Simulation summary

HSE run on Cr3MgTl2F12 (space group No. 166) finished: max. abs. magnetic moment per Cr atom (within atomic spheres) = 2.69 μB
HSE run on CoZnF4 (space group No. 14) finished: max. abs. magnetic moment per Co atom (within atomic spheres) = 2.65 μB
HSE run on Mn4CsO8 (space group No. 12) finished: max. abs. magnetic moment per Mn atom (within atomic spheres) = 3.31 μB
HSE run on MgNi2O3 (space group P-3m1) finished: max. abs. magnetic moment per Ni atom (within atomic spheres) = 1.69 μB, max. abs. magnetic moment per O atom (within atomic spheres) = 0.12 μB
HSE run on TlMnP2O8 (space group No. 148) finished: max. abs. magnetic moment per Mn atom (within atomic spheres) = 2.60 μB
HSE run on AcMnTl2Cl8 (space group No. 2) finished: max. abs. magnetic moment per Mn atom (within atomic spheres) = 3.69 μB
HSE run on FeMnTl2Cl6 (space group No. 12) finished: max. abs. magnetic moment per Mn atom (within atomic spheres) = 4.44 μB, max. abs. magnetic moment per Fe atom (within atomic spheres) = 3.56 μB
HSE run on IrNaRb3O6 (space group No. 167) finished: max. abs. magnetic moment per Ir atom (within atomic spheres) = 0.46 μB, max. abs. magnetic moment per O atom (within atomic spheres) = 0.34 μB
HSE run on V2Sc2O7 (space group No. 12) finished: max. abs. magnetic moment per V atom (within atomic spheres) = 0.81 μB, max. abs. magnetic moment per O atom (within atomic spheres) = 0.26 μB
HSE run on CrIn2BaF8 (space group No. 2) finished: max. abs. magnetic moment per Cr atom (within atomic spheres) = 3.06 μB
HSE run on CrAlNa2O4 (space group No. 10) finished: max. abs. magnetic moment per Cr atom (within atomic spheres) = 2.47 μB
HSE run on TaVMoO6 (space group P-31c) finished: max. abs. magnetic moment per V atom (within atomic spheres) = 1.52 μB, max. abs. magnetic moment per Mo atom (within atomic spheres) = 1.20 μB
HSE run on Ni9Mg2O13 (space group No. 12) finished: max. abs. magnetic moment per Ni atom (within atomic spheres) = 1.68 μB, max. abs. magnetic moment per O atom (within atomic spheres) = 0.11 μB
HSE run on CsMn2P6O18 (space group P-1) finished: max. abs. magnetic moment per Mn atom (within atomic spheres) = 4.25 μB
HSE run on PaBa3K4O8 (space group No. 12) finished: max. abs. magnetic moment per O atom (within atomic spheres) = 0.47 μB
HSE run on V6Fe4Mg3O24 (space group No. 2) finished: max. abs. magnetic moment per Fe atom (within atomic spheres) = 4.00 μB
HSE run on BaCoCr2O8 (space group C2/m) finished: max. abs. magnetic moment per Co atom (within atomic spheres) = 2.61 μB
HSE run on FeBrF3 (space group No. 4) finished: max. abs. magnetic moment per Fe atom (within atomic spheres) = 3.87 μB, max. abs. magnetic moment per F atom (within atomic spheres) = 0.25 μB
HSE run on W2NI8 (space group No. 2) finished: max. abs. magnetic moment per W atom (within atomic spheres) = 0.27 μB, max. abs. magnetic moment per N atom (within atomic spheres) = 0.15 μB
HSE run on CoCsF4 (space group No. 2) finished: max. abs. magnetic moment per Co atom (within atomic spheres) = 3.11 μB, max. abs. magnetic moment per F atom (within atomic spheres) = 0.19 μB
HSE run on NiCaLi2F6 (space group No. 146) finished: max. abs. magnetic moment per Ni atom (within atomic spheres) = 1.76 μB
HSE run on MgCrO3 (space group Pnma) finished: max. abs. magnetic moment per Cr atom (within atomic spheres) = 1.73 μB
HSE run on CoCu2F9 (space group No. 12) finished: max. abs. magnetic moment per Co atom (within atomic spheres) = 3.15 μB, max. abs. magnetic moment per Cu atom (within atomic spheres) = 1.28 μB
HSE run on Mo2CrInO8 (space group No. 164) finished: max. abs. magnetic moment per Cr atom (within atomic spheres) = 2.40 μB